[DFT (r2SCAN)] Ag1 Cu1 F3 (space group P-1): elastic constant (C24) = -11.1 GPa, elastic constant (C25) = -0.4 GPa, elastic constant (C26) = -7.8 GPa, elastic constant (C34) = -2.7 GPa, elastic constant (C35) = -2.0 GPa, elastic constant (C36) = -1.1 GPa
[r2SCAN+rVV10] Th(C2O4)2·4H2O (space group C2/c): elastic constant (C46) = -9.5 GPa